When Nb3Si2 [#127] is calculated with r²SCAN, the S_vib(50 K) is 5.5 J/(mol K), the S_vib(100 K) is 29.5 J/(mol K), the S_vib(200 K) is 81.5 J/(mol K), the S_vib(298 K) is 122.5 J/(mol K), the S_vib(600 K) is 203.5 J/(mol K) and the S_vib(1000 K) is 266.0 J/(mol K). When Ba4BiSbO [I4mm] is calculated with r2SCAN+rVV10, the S_vib(50 K) is 71.4 J/(mol K), the S_vib(100 K) is 158.2 J/(mol K), the S_vib(200 K) is 265.3 J/(mol K), the S_vib(298 K) is 332.5 J/(mol K), the S_vib(600 K) is 452.9 J/(mol K) and the S_vib(1000 K) is 541.1 J/(mol K). We ran r²SCAN on N12P6TeZn4 [#217] and found that its S_vib(50 K) is 18 J/(mol K), its S_vib(100 K) is 74 J/(mol K), its S_vib(200 K) is 205 J/(mol K), its S_vib(298 K) is 324 J/(mol K), its S_vib(600 K) is 619 J/(mol K) and its S_vib(1000 K) is 881 J/(mol K). When Ba3MnS5 [#140] is calculated with r2SCAN+rVV10, the S_vib(50 K) is 49.5 J/(mol K), the S_vib(100 K) is 132.3 J/(mol K), the S_vib(200 K) is 252.9 J/(mol K), the S_vib(298 K) is 333.9 J/(mol K), the S_vib(600 K) is 485.1 J/(mol K) and the S_vib(1000 K) is 598.5 J/(mol K). When Ag3Ga2AlSe6 [I-4] is calculated with r²SCAN, the S_vib(50 K) is 91 J/(mol K), the S_vib(100 K) is 204 J/(mol K), the S_vib(200 K) is 370 J/(mol K), the S_vib(298 K) is 479 J/(mol K), the S_vib(600 K) is 683 J/(mol K) and the S_vib(1000 K) is 834 J/(mol K). When KPS4Sn [#14] is calculated with r²SCAN, the S_vib(50 K) is 41.3 J/(mol K), the S_vib(100 K) is 97.3 J/(mol K), the S_vib(200 K) is 182.0 J/(mol K), the S_vib(298 K) is 240.8 J/(mol K), the S_vib(600 K) is 354.9 J/(mol K) and the S_vib(1000 K) is 442.4 J/(mol K). When α-CuNb2O6 is calculated with r²SCAN, the S_vib(50 K) is 9.0 J/(mol K), the S_vib(100 K) is 36.9 J/(mol K), the S_vib(200 K) is 105.3 J/(mol K), the S_vib(298 K) is 165.6 J/(mol K), the S_vib(600 K) is 299.7 J/(mol K) and the S_vib(1000 K) is 407.7 J/(mol K). We ran r²SCAN on Cs2BiWO4(PO4) [Ibca] and found that its S_vib(50 K) is 61 J/(mol K), its S_vib(100 K) is 146 J/(mol K), its S_vib(200 K) is 270 J/(mol K), its S_vib(298 K) is 361 J/(mol K), its S_vib(600 K) is 552 J/(mol K) and its S_vib(1000 K) is 707 J/(mol K). We ran r²SCAN on NdOsSi3 [I4mm] and found that its S_vib(50 K) is 12.5 J/(mol K), its S_vib(100 K) is 45.0 J/(mol K), its S_vib(200 K) is 103.0 J/(mol K), its S_vib(298 K) is 145.5 J/(mol K), its S_vib(600 K) is 227.5 J/(mol K) and its S_vib(1000 K) is 290.5 J/(mol K). When Dy3Ga2Ni6 [#229] is calculated with r²SCAN, the S_vib(50 K) is 38 J/(mol K), the S_vib(100 K) is 135 J/(mol K), the S_vib(200 K) is 288 J/(mol K), the S_vib(298 K) is 390 J/(mol K), the S_vib(600 K) is 578 J/(mol K) and the S_vib(1000 K) is 716 J/(mol K). We ran r²SCAN on SrSc2O4 [Pnma] and found that its S_vib(50 K) is 4.9 J/(mol K), its S_vib(100 K) is 24.5 J/(mol K), its S_vib(200 K) is 79.8 J/(mol K), its S_vib(298 K) is 130.2 J/(mol K), its S_vib(600 K) is 238.0 J/(mol K) and its S_vib(1000 K) is 323.4 J/(mol K). When Ba3BiNaO6 [#167] is calculated with r²SCAN, the S_vib(50 K) is 31 J/(mol K), the S_vib(100 K) is 98 J/(mol K), the S_vib(200 K) is 218 J/(mol K), the S_vib(298 K) is 308 J/(mol K), the S_vib(600 K) is 486 J/(mol K) and the S_vib(1000 K) is 623 J/(mol K). When monoclinic LaO4P is calculated with r²SCAN, the S_vib(50 K) is 7.2 J/(mol K), the S_vib(100 K) is 29.4 J/(mol K), the S_vib(200 K) is 73.2 J/(mol K), the S_vib(298 K) is 109.8 J/(mol K), the S_vib(600 K) is 192.0 J/(mol K) and the S_vib(1000 K) is 261.6 J/(mol K). When LaO4P (P21/c) is measured, the standard entropy is 108.7 J/(mol K) (monazite, 298 K). We ran r²SCAN on CaCo2Si2 [I4/mmm] and found that its S_vib(50 K) is 3.5 J/(mol K), its S_vib(100 K) is 23.0 J/(mol K), its S_vib(200 K) is 71.5 J/(mol K), its S_vib(298 K) is 111.5 J/(mol K), its S_vib(600 K) is 192.0 J/(mol K) and its S_vib(1000 K) is 254.0 J/(mol K). When F6PtRh [#2] is calculated with r²SCAN, the S_vib(50 K) is 14.4 J/(mol K), the S_vib(100 K) is 50.4 J/(mol K), the S_vib(200 K) is 123.2 J/(mol K), the S_vib(298 K) is 182.4 J/(mol K), the S_vib(600 K) is 307.2 J/(mol K) and the S_vib(1000 K) is 405.6 J/(mol K). When GeO3Zn [#62] is calculated with r²SCAN, the S_vib(50 K) is 4.0 J/(mol K), the S_vib(100 K) is 19.5 J/(mol K), the S_vib(200 K) is 56.0 J/(mol K), the S_vib(298 K) is 89.5 J/(mol K), the S_vib(600 K) is 163.5 J/(mol K) and the S_vib(1000 K) is 224.0 J/(mol K). When CaMnOSe [#36] is calculated with r²SCAN, the S_vib(50 K) is 11.6 J/(mol K), the S_vib(100 K) is 38.0 J/(mol K), the S_vib(200 K) is 84.4 J/(mol K), the S_vib(298 K) is 118.0 J/(mol K), the S_vib(600 K) is 183.2 J/(mol K) and the S_vib(1000 K) is 233.2 J/(mol K). We ran r²SCAN on N2Sr [#139] and found that its S_vib(50 K) is 5.1 J/(mol K), its S_vib(100 K) is 20.1 J/(mol K), its S_vib(200 K) is 51.0 J/(mol K), its S_vib(298 K) is 73.8 J/(mol K), its S_vib(600 K) is 119.1 J/(mol K) and its S_vib(1000 K) is 154.8 J/(mol K). When O4Rb4Sn [#2] is calculated with r²SCAN, the S_vib(50 K) is 54.9 J/(mol K), the S_vib(100 K) is 134.1 J/(mol K), the S_vib(200 K) is 245.7 J/(mol K), the S_vib(298 K) is 322.2 J/(mol K), the S_vib(600 K) is 468.9 J/(mol K) and the S_vib(1000 K) is 581.4 J/(mol K). When Y4SnTe4 [C2/m] is calculated with r2SCAN+rVV10, the S_vib(50 K) is 54.9 J/(mol K), the S_vib(100 K) is 153.0 J/(mol K), the S_vib(200 K) is 288.9 J/(mol K), the S_vib(298 K) is 374.4 J/(mol K), the S_vib(600 K) is 529.2 J/(mol K) and the S_vib(1000 K) is 643.5 J/(mol K). When Ca2MgP2 [Cmc21] is calculated with r²SCAN, the S_vib(50 K) is 8.0 J/(mol K), the S_vib(100 K) is 36.0 J/(mol K), the S_vib(200 K) is 94.5 J/(mol K), the S_vib(298 K) is 137.5 J/(mol K), the S_vib(600 K) is 220.0 J/(mol K) and the S_vib(1000 K) is 283.0 J/(mol K). When AgAuBaGeS4 [#5] is calculated with r2SCAN+rVV10, the S_vib(50 K) is 56.0 J/(mol K), the S_vib(100 K) is 124.8 J/(mol K), the S_vib(200 K) is 227.2 J/(mol K), the S_vib(298 K) is 298.4 J/(mol K), the S_vib(600 K) is 431.2 J/(mol K) and the S_vib(1000 K) is 532.0 J/(mol K). When RbKAgF6 [Cm] is calculated with r²SCAN, the S_vib(50 K) is 37.8 J/(mol K), the S_vib(100 K) is 104.4 J/(mol K), the S_vib(200 K) is 211.5 J/(mol K), the S_vib(298 K) is 287.1 J/(mol K), the S_vib(600 K) is 433.8 J/(mol K) and the S_vib(1000 K) is 546.3 J/(mol K). When CrO5Se [#2] is calculated with r²SCAN, the S_vib(50 K) is 7.0 J/(mol K), the S_vib(100 K) is 28.0 J/(mol K), the S_vib(200 K) is 77.7 J/(mol K), the S_vib(298 K) is 121.8 J/(mol K), the S_vib(600 K) is 221.9 J/(mol K) and the S_vib(1000 K) is 305.2 J/(mol K).